monoclinic lithium hafnate [C2/c], Mn replacing Hf (Mn_{Hf}) | HSE06 (remark: further charges may be stable) | E(+1/0) - E_VBM: 0.12 eV | E_CBM - E(+1/0): 5.90 eV | E(0/-1) - E_VBM: 2.66 eV | E_CBM - E(0/-1): 3.35 eV | E(-1/-2) - E_VBM: 3.62 eV | E_CBM - E(-1/-2): 2.40 eV